Computed values

MACE-MPA-0 (machine-learned potential) predicts that RhPtAl$_{2}$ in P4/mmm has an energy of formation of -1.01 eV/atom.
Experiment gives SnTe (Fm-3m) a formation enthalpy of -0.315 eV/atom (298 K). rev-vdW-DF2 gives SnTe in Pnma an energy of formation of -0.28 eV/atom.
r2SCAN meta-GGA predicts that Ca$_{2}$MgNi$_{3}$N$_{3}$ in Amm2 has an energy of formation of -0.61 eV/atom.
r2SCAN+D4 predicts that α-mercurous molybdate has an energy of formation of -1.40 eV/atom.